Y5Co2Al2 (space group Pbam) was studied in r2SCAN, where its V/N equals 23.0 Å^3/atom.
Within r2SCAN, the Sc2Mn2GeSiC(20-1) surface (space group Cm, #8) (outermost layer Si, subsurface Mn and, on the other side, outermost layer Ge, subsurface Mn) is found to have a surface energy γ̄ (mean of top and bottom surfaces) of 1.62 J/m2 and an average tensile surface stress (τ11 + τ22)/2 of 0.8 N/m.
Rh3Zn2In2 (space group C2/m) was studied in r2SCAN, where its Bader partial charge averaged over Rh sites equals -0.66 e, its Bader partial charge averaged over Zn sites equals 0.32 e and its Bader partial charge averaged over In sites equals 0.67 e.
W3TeO12 (space group R-3, #148) was studied in HSE06, where its calculated energy band gap equals 3.19 eV.
Cu4Au3Al2 (space group P-1) was studied in r2SCAN, where its single-crystal elastic constant C44 equals 56.0 GPa, its single-crystal elastic constant C55 equals 16.5 GPa, its single-crystal elastic constant C66 equals 64.8 GPa, its single-crystal elastic constant C14 equals 1.0 GPa, its single-crystal elastic constant C15 equals -21.2 GPa and its single-crystal elastic constant C16 equals 3.9 GPa.
Within r2SCAN+rVV10, Cs2(N3)Br (space group P4/mbm, #127) is found to have a valence-band hole effective mass within the ab plane of 2.5 m_0.
Within PBEsol, RuPd2NiSi4 (space group Pm, #6) (+0.5% [010] uniaxial strain) is found to have a DOS within ~0.2 eV of EF of 0.237 states/eV per atom, a strain energy of 0.167 meV atom⁻¹ and a uniaxial normal stress (compression negative) of 0.602 GPa.
Within r2SCAN, HoWC2 (space group Pnma, #62) is found to have a single-crystal elastic constant C44 of 127 GPa, a single-crystal elastic constant C55 of 143 GPa and a single-crystal elastic constant C66 of 131 GPa.